Calculated properties

r2SCAN gives a neutral vacancy on the vanadium sublattice in orthorhombic VPd₂ (space group Immm, orthorhombic) (μ_V at the V-rich limit) a formation energy of the unrelaxed defect of 2.31 eV and a change in net magnetic moment of 1.9 μB.